Calculated properties

When RbBF4 (rubidium fluoroborate) (I41/amd) is calculated with r2SCAN, the cell volume V (Z = 4) is 355.2 Å³.

When scandium gallium nitride (Sc3GaN4) (C2/m) is calculated with r2SCAN, the cell volume V is 350.5 Å³ and the number of atoms in the cell is 32.

We ran r2SCAN+U on sodium cerium chromium oxide (Na3Ce3CrO8) (R-3m) and found that its cell volume V (hexagonal axes, Z = 3) is 669.1 Å³ and its volume per atom is 14.87 Å³.

We ran r2SCAN on TiFeCoZn intermetallic (Pmmm) and found that its cell volume V (Z = 1) is 50.68 Å³.

When Si7C5 (Pmc21) is calculated with HSE06, the cell volume V is 275.3 Å³ and the number of atoms in the cell is 24.

When lithium manganese chloride (Li2MnCl4) (I-4) is calculated with PBEsol, the cell volume V (14 atoms) is 327.1 Å³.

We ran r2SCAN+rVV10 on PtZrIrS5 (P-1) and found that its cell volume V is 319.5 Å³, its number of formula units Z is 2 and its volume per atom is 19.97 Å³.

We ran r2SCAN on Y3Ni4Al2 intermetallic (C2/m) and found that its cell volume V (18 atoms) is 322.2 Å³.

We ran vdW-DF-cx on Er3O3SeCl (P4/nmm) and found that its cell volume V is 263.7 Å³ and its number of formula units Z is 2.

When In2Al2P3N (Pmm2) is calculated with r2SCAN, the cell volume V (8 atoms) is 159.6 Å³.

We ran PET-MAD-S 1.6 (machine-learned potential) on Zr3HfCN3 (Amm2) and found that its cell volume V is 196.1 Å³, its number of atoms in the cell is 16 and its volume per atom is 12.25 Å³.

When ScSbSeTe2 (R3m) is calculated with r2SCAN+D3(BJ), the cell volume V (hexagonal axes, 30 atoms) is 867.2 Å³.

We ran r2SCAN on Cr2C (Pbcn) and found that its cell volume V is 126.7 Å³ and its number of atoms in the cell is 12.

We ran r2SCAN on rubidium molybdenum oxide (RbMoO3) (Pm-3m) and found that its cell volume V (5 atoms) is 62.35 Å³ and its volume per atom is 12.47 Å³.

We ran RPBE on strontium copper cobalt nitride (Sr4CuCoN4) (C2/m) and found that its cell volume V is 383.9 Å³ and its number of formula units Z is 2.

When Bi5SbTe5Se (P3m1) is calculated with PBE+D4, the cell volume V is 388.8 Å³ and the number of formula units Z is 1.

We ran PBE+U on CaV2As2O10 (Fdd2) and found that its cell volume V is 1508 Å³ and its number of atoms in the cell is 120.

When Ag2ZnGeSe2Te2 (C2) is calculated with SevenNet-0 (machine-learned potential), the cell volume V is 458.2 Å³ and the number of formula units Z is 2.

When gold silicide (Au6Si) (R-3m) is calculated with r2SCAN, the cell volume V (hexagonal axes, 21 atoms) is 364.4 Å³.

When LiLuCl4 (P2/c) is calculated with r2SCAN, the cell volume V (12 atoms) is 289.1 Å³.

We ran PBEsol on Pd10Au2In3Bi intermetallic (Pmmm) and found that its cell volume V (Z = 1) is 259.8 Å³.

When rutile MgF2 (P42/mnm) is calculated with WC, the cell volume V is 65.62 Å³ and the number of formula units Z is 2.

When ZnSeO3 (Pbca) is calculated with vdW-DF2, the cell volume V (Z = 8) is 588.8 Å³.

We ran PBE on Li3Mg5 intermetallic (P3m1) and found that its cell volume V (Z = 1) is 174.4 Å³.

When Li2Pb3Cl8 (C2/m) is calculated with HSEsol, the cell volume V (26 atoms) is 729.0 Å³ and the volume per atom is 28.04 Å³.

When ScMgCu4 intermetallic (F-43m) is calculated with r2SCAN, the cell volume V (24 atoms) is 343.2 Å³.

We ran HSE06 on Pd5Al intermetallic (Pmmn) and found that its cell volume V is 175.6 Å³, its number of atoms in the cell is 12 and its volume per atom is 14.64 Å³.

We ran PBEsol on francium zinc cadmium iodide (Fr2ZnCdI6) (P-3m1) and found that its cell volume V is 402.7 Å³, its number of formula units Z is 1 and its volume per atom is 40.27 Å³.

When InGaAsSb (Pm) is calculated with PBEsol, the cell volume V is 227.6 Å³, the number of formula units Z is 2 and the volume per atom is 28.45 Å³.

We ran MACE-MPA-0 (machine-learned potential) on LaYSi2O7 (C2) and found that its cell volume V (Z = 2) is 310.1 Å³ and its volume per atom is 14.10 Å³.

When HgTe (mercury(II) telluride) (C2) is calculated with PBEsol, the cell volume V (12 atoms) is 359.4 Å³.

We ran PET-OMat-S (machine-learned potential) on C54 TiSi2 (Fddd) and found that its cell volume V is 339.4 Å³, its number of atoms in the cell is 24 and its volume per atom is 14.14 Å³.